First-principles data

GaVO4 in Cmcm, no. 63; r2SCAN+U+rVV10; conventional cell volume (Z = 4): 271.4 Å³
GeSi7 in P-43m, no. 215; DFT-PBE; unit cell volume: 166.3 Å³; number of formula units Z: 1
Nb3Mo4 in R3m; DFT (r2SCAN); unit-cell volume (hexagonal axes, Z = 3): 347.0 Å³
Mo3S5Se in P3m1, no. 156; r2SCAN+D3(BJ); cell volume V (9 atoms): 164.2 Å³
β-Sn in I4_1/amd, no. 141; PET-OMat-S (machine-learned potential); conventional cell volume: 113.9 Å³; number of atoms in the cell: 4
TlGaSe2 in I4/mcm, no. 140; vdW-DF2; volume of the conventional unit cell (Z = 4): 486.0 Å³
CdPbTeO6 in P312, no. 149; DFT (r2SCAN); volume of the unit cell (Z = 1): 116.8 Å³
SrFe3Ni6As5 in P6_3/mmc, no. 194; DFT-PBE; unit-cell volume (30 atoms): 435.0 Å³; volume per atom: 14.50 Å³
SrHg7Zn24Se32 in Cm, no. 8; HSEsol; cell volume: 3067 Å³; number of formula units Z: 2
cubic Y2O3; SevenNet-0 (machine-learned potential); volume of the unit cell: 1226 Å³; number of atoms in the cell: 80
CsAgTe in P2_13, no. 198; r2SCAN+rVV10; cell volume: 442.6 Å³; number of atoms in the cell: 12
Sc3YN2 in P6_3/mmc, no. 194; PET-MAD-S 1.6 (machine-learned potential); conventional cell volume: 200.7 Å³; number of formula units Z: 2; volume per atom: 16.73 Å³
Ag6CSe in P-6m2; DFT-PBEsol; volume of the unit cell (Z = 1): 136.4 Å³; volume per atom: 17.05 Å³
TaNbCu3Ru3 in P4mm, no. 99; DFT-PBEsol; cell volume V (Z = 1): 110.1 Å³
MnFe in Pmmn; MACE-MPA-0 (machine-learned potential); unit cell volume: 41.67 Å³; number of atoms in the cell: 4; volume per atom: 10.42 Å³
Na2V4O9 in C2/m; PBE+U; unit cell volume: 745.2 Å³; number of atoms in the cell: 60; volume per atom: 12.42 Å³